Task: estimate the r²SCAN result for Ti6VZn5 (space group No. 65).
Answer: nearest-neighbour Ti–Zn distance 2.65 Å and nearest-neighbour Ti–V distance 2.70 Å